First-principles data

r2SCAN + SOC run on CuP₄N₇ (space group Pmn2₁), positive charge carriers (holes) finished: 300 K Seebeck coefficient when doped to 1e+18 carriers per cubic centimeter = 743 uV/K, 300 K Seebeck coefficient when doped to 1e+19 carriers per cubic centimeter = 544 uV/K, 300 K Seebeck coefficient when doped to 1e+20 carriers per cubic centimeter = 346 uV/K, 300 K Seebeck coefficient when doped to 1e+21 carriers per cubic centimeter = 146 uV/K
DFT (r2SCAN) run on Ni7PdSi8 (space group P-1), Ni 2p core level, reference: NiAl, in space group 221 finished: EB referred to the Fermi level = 853.56 eV, XPS chemical shift = 0.76 eV, ΔBE (initial-state contribution) = 0.73 eV, core-level shift due to final-state effects = 0.03 eV